Q: What does r2SCAN with HSE06 band edges give for a N(S) center in Mg2HgS3 in Fdd2, No. 43 (crystallographic site 16b, atomic coordinates (0, 0.25, 0.37)) (remark: further charges may be stable)?
A: The E(2+/3+) - E_VBM is 0.24 eV, the E_CBM - E(2+/3+) is 2.50 eV, the E(1+/2+) - E_VBM is 0.69 eV, the E_CBM - E(1+/2+) is 2.06 eV, the E(1-/1+) - E_VBM is 0.79 eV and the E_CBM - E(1-/1+) is 1.96 eV.

Q: What does r2SCAN with HSE06 band edges give for an O(i) center in lanthanum monosilicate in P21/c, No. 14?
A: The E(1+/2+) - E_VBM is 0.30 eV, the E_CBM - E(1+/2+) is 5.93 eV, the E(0/1+) - E_VBM is 1.01 eV, the E_CBM - E(0/1+) is 5.23 eV, the E(2-/0) - E_VBM is 2.98 eV and the E_CBM - E(2-/0) is 3.26 eV.

Q: What does r2SCAN+rVV10 with HSE06 band edges give for Ho on Mo's site in MoO3-II in P21/m (remark: 4f levels left out)?
A: The E(2+/3+) - E_VBM is 0.68 eV, the E_CBM - E(2+/3+) is 2.60 eV, the E(1-/0) - E_VBM is 1.99 eV, the E_CBM - E(1-/0) is 1.30 eV, the E(3-/1-) - E_VBM is 2.37 eV and the E_CBM - E(3-/1-) is 0.91 eV.

Q: What does r2SCAN+rVV10 with HSE06 band edges give for a Si(Al) center in Al2BiSb in I-42d, No. 122 (remark: further charges may be stable)?
A: The E(1-/1+) - E_VBM is 1.13 eV and the E_CBM - E(1-/1+) is 0.14 eV.

Task: estimate the DD-RSH-CAM result for Cr on Cu's site in Cu2Al2SeS3 in C2.
Answer: E(1+/2+) - E_VBM 0.93 eV, E_CBM - E(1+/2+) 2.68 eV, E(0/1+) - E_VBM 1.79 eV, E_CBM - E(0/1+) 1.82 eV and E(1-/0) - E_VBM 3.52 eV

Task: estimate the DD-RSH-CAM result for a S(Hg) center in HgBeS2 in Pna21, No. 33 (remark: further charges may be stable).
Answer: E(1+/2+) - E_VBM 0.30 eV, E_CBM - E(1+/2+) 2.65 eV, E(0/1+) - E_VBM 0.88 eV, E_CBM - E(0/1+) 2.06 eV, E(2-/0) - E_VBM 1.96 eV and E_CBM - E(2-/0) 0.98 eV

Task: estimate the r2SCAN with HSE06 band edges result for a Mg(In) center in indium tellurate in P321, No. 150 (3f site at (0.71, 0, 0.5)) (remark: further charges may be stable).
Answer: E(1-/0) - E_VBM 1.29 eV and E_CBM - E(1-/0) 1.80 eV

Task: estimate the r2SCAN with HSE06 band edges result for interstitial S in MgS in F-43m.
Answer: E(1+/2+) - E_VBM 0.85 eV, E_CBM - E(1+/2+) 3.67 eV, E(0/1+) - E_VBM 0.87 eV, E_CBM - E(0/1+) 3.65 eV, E(2-/0) - E_VBM 3.87 eV and E_CBM - E(2-/0) 0.66 eV

Task: estimate the HSE06 result for a V(O) center in Na2PdO2 in Immm, No. 71.
Answer: E(1-/0) - E_VBM 2.36 eV and E_CBM - E(1-/0) 0.75 eV

Q: What does r2SCAN+rVV10 with HSE06 band edges give for Al on Mg's site in SrMg2As2 in P-3m1 (remark: further charges may be stable)?
A: The E(0/1+) - E_VBM is 1.92 eV and the E_CBM - E(0/1+) is 0.03 eV.

Task: estimate the r2SCAN+rVV10 with HSE06 band edges result for a Mn(Ge) center in Tl2GeSe3 in P-1, No. 2.
Answer: E(0/1+) - E_VBM 0.18 eV, E_CBM - E(0/1+) 1.42 eV, E(1-/0) - E_VBM 0.36 eV, E_CBM - E(1-/0) 1.24 eV, E(2-/1-) - E_VBM 0.71 eV and E_CBM - E(2-/1-) 0.89 eV

Q: What does r2SCAN with HSE06 band edges give for a Mg(Ga) center in CuGa2AsSe2 in I-4m2, No. 119?
A: The E(1-/0) - E_VBM is 0.05 eV and the E_CBM - E(1-/0) is 0.83 eV.

Task: estimate the DD-RSH-CAM result for O on Sb's site in Al4SbAs3 in P-43m.
Answer: E(0/1+) - E_VBM 1.38 eV, E_CBM - E(0/1+) 0.09 eV, E(1-/0) - E_VBM 1.39 eV and E_CBM - E(1-/0) 0.09 eV

Q: What does HSE06 give for the (Mg(Si) + Mg(Si)) complex in alpha-quartz silicon dioxide in P3221, No. 154 (remark: Mg_Si–Mg_Si(-3) may not be converged; Mg_Si–Mg_Si(-4) may not be converged; Mg_Si–Mg_Si can rearrange into a lower defect)?
A: The E(4-/3-) - E_VBM is 5.19 eV and the E_CBM - E(4-/3-) is 2.59 eV.

Task: estimate the r2SCAN result for Cu on Ti's site in amorphous TiO2 (mean over sites) (remark: the same calculation in HSE06 failed its lab check; a learned potential made the glass).
Answer: E(2-/1-) - E_VBM 1.09 eV and E(3-/2-) - E_VBM 2.56 eV

Task: estimate the r2SCAN+rVV10 with HSE06 band edges result for a V(Tm) center in CsTmS2 in R-3m, No. 166 (remark: further charges may be stable; 4f levels left out).
Answer: E(1+/3+) - E_VBM 0.42 eV, E_CBM - E(1+/3+) 2.58 eV, E(3-/2-) - E_VBM 1.56 eV and E_CBM - E(3-/2-) 1.45 eV